Computed values

M'-YTaO4, at T = 300 K by r²SCAN → phonon frequency below which 50% of the heat is carried 74 cm⁻¹, phonon frequency below which 90% of the heat is carried 298 cm⁻¹